First-principles data

Boltzmann equation in the hybrid HSE06 run on ZnMnS2 (I-42d), temperature: 300 (remark: without scattering by spins) finished: average lattice thermal conductivity at 300 K from the Boltzmann transport equation (HSE06) = 24.25 W/(m K), HSE06 lattice thermal conductivity along the least conductive direction at 300 K = 23.3 W/(m K), ratio of largest to smallest principal lattice thermal conductivity at 300 K from the phonon Boltzmann equation at the HSE06 level = 1.13
Boltzmann equation in the hybrid HSE06 run on Ni(NO3)2 (Pa-3, no. 205), temperature: 300 (remark: without scattering by spins) finished: average lattice thermal conductivity at 300 K from the Boltzmann transport equation (HSE06) = 1.99 W/(m K), κL along the lowest-κ direction at 300 K (HSE06, BTE) = 1.99 W/(m K), ratio of largest to smallest principal lattice thermal conductivity at 300 K from the phonon Boltzmann equation at the HSE06 level = 1.00